The (221) surface of Ti8C3N2 (C2/m) was studied in the study of adsorption in BEEF-vdW (on RPBE's structures), where its σ_BEEF-vdW(ΔE_ads(O)) equals 0.49 eV.